{"compound": "β-Al0.5Ga1.5O3/β-Al1.25Ga0.75O3 on β-Al0.5Ga1.5O3(001)", "method": "a dielectric-dependent hybrid with spin–orbit coupling", "remark": "this method failed a lab check: barrier for holes", "VBO (β-Al0.5Ga1.5O3 relative to β-Al1.25Ga0.75O3) [eV]": 0.185}
{"compound": "In0.4375Al0.5625P/Al0.75Ga0.25As on Al0.75Ga0.25As(110)", "method": "HSE06 with spin–orbit coupling", "VBO (In0.4375Al0.5625P relative to Al0.75Ga0.25As) [eV]": -0.389, "calculated band gap Eg of In0.4375Al0.5625P [eV]": 2.195, "calculated band gap Eg of Al0.75Ga0.25As [eV]": 1.975}
{"compound": "Ba0.5Pb0.5Hf0.75Sn0.25O3/PbHfO3 on Ba0.5Pb0.5Hf0.75Sn0.25O3(001)", "method": "a dielectric-dependent hybrid with spin–orbit coupling", "VBO (Ba0.5Pb0.5Hf0.75Sn0.25O3 relative to PbHfO3) [eV]": -0.511, "calculated band gap Eg of Ba0.5Pb0.5Hf0.75Sn0.25O3 [eV]": 4.521, "calculated band gap Eg of PbHfO3 [eV]": 3.298}
{"compound": "β-(In0.125Ga0.875)2O3/β-(Al0.125Ga0.875)2O3 heterojunction, (010) orientation, at the in-plane lattice constant of β-(In0.125Ga0.875)2O3", "method": "a dielectric-dependent hybrid with spin–orbit coupling", "remark": "this method failed a lab check: barrier for holes", "VBO (β-(In0.125Ga0.875)2O3 relative to β-(Al0.125Ga0.875)2O3) [eV]": -0.104}
{"compound": "In0.1875Al0.1875Ga0.625As/cadmium sulfide heterojunction, (110) orientation, at the in-plane lattice constant of In0.1875Al0.1875Ga0.625As", "method": "HSE06 with spin–orbit coupling", "VBO (In0.1875Al0.1875Ga0.625As relative to CdS) [eV]": 1.24, "calculated band gap Eg of In0.1875Al0.1875Ga0.625As [eV]": 1.27, "calculated band gap Eg of CdS [eV]": 2.07}
{"compound": "Ba0.5Sr0.5HfO3/Sr0.5Pb0.5HfO3 heterojunction, (001) orientation, at the in-plane lattice constant of Sr0.5Pb0.5HfO3", "method": "a dielectric-dependent hybrid with spin–orbit coupling", "VBO (Ba0.5Sr0.5HfO3 relative to Sr0.5Pb0.5HfO3) [eV]": -1.20, "calculated band gap Eg of Ba0.5Sr0.5HfO3 [eV]": 5.97, "calculated band gap Eg of Sr0.5Pb0.5HfO3 [eV]": 4.27}
{"compound": "β-Ga2O3/β-AlIn0.25Ga0.75O3 on β-AlGaO3(−201)", "method": "a dielectric-dependent hybrid with spin–orbit coupling", "remark": "this method failed a lab check: barrier for holes", "VBO (β-Ga2O3 relative to β-AlIn0.25Ga0.75O3) [eV]": 0.024}
{"compound": "strontium hafnate/calcium zirconate heterojunction, (001) orientation, at the in-plane lattice constant of LaAl0.25Sc0.75O3", "method": "a dielectric-dependent hybrid with spin–orbit coupling", "VBO (SrHfO3 relative to CaZrO3) [eV]": -0.020, "calculated band gap Eg of SrHfO3 [eV]": 6.311, "calculated band gap Eg of CaZrO3 [eV]": 6.180}
{"compound": "PbHfO3/BiInO3 on BiInO3(001)", "method": "a dielectric-dependent hybrid with spin–orbit coupling", "VBO (PbHfO3 relative to BiInO3) [eV]": 0.018, "calculated band gap Eg of PbHfO3 [eV]": 3.618, "calculated band gap Eg of BiInO3 [eV]": 3.432}
{"compound": "lanthanum indate/lanthanum scandate heterojunction, (001) orientation, at the in-plane lattice constant of SrSnO3", "method": "a dielectric-dependent hybrid with spin–orbit coupling", "VBO (LaInO3 relative to LaScO3) [eV]": 0.199, "calculated band gap Eg of LaInO3 [eV]": 4.89, "calculated band gap Eg of LaScO3 [eV]": 6.17}
{"compound": "AlGaN (Al fraction 0.1875)/In0.1875Al0.5625Ga0.25N heterojunction, (0001) orientation, at the in-plane lattice constant of GaN", "method": "HSE06 with spin–orbit coupling", "remark": "this method failed a lab check: barrier for holes", "VBO (Al0.1875Ga0.8125N relative to In0.1875Al0.5625Ga0.25N) [eV]": 0.045}
{"compound": "Sr0.5Pb0.5HfO3/PbHf0.75Ti0.25O3 heterojunction, (001) orientation, at the in-plane lattice constant of PbHf0.75Ti0.25O3", "method": "a dielectric-dependent hybrid with spin–orbit coupling", "VBO (Sr0.5Pb0.5HfO3 relative to PbHf0.75Ti0.25O3) [eV]": 0.032, "calculated band gap Eg of Sr0.5Pb0.5HfO3 [eV]": 4.199, "calculated band gap Eg of PbHf0.75Ti0.25O3 [eV]": 3.374}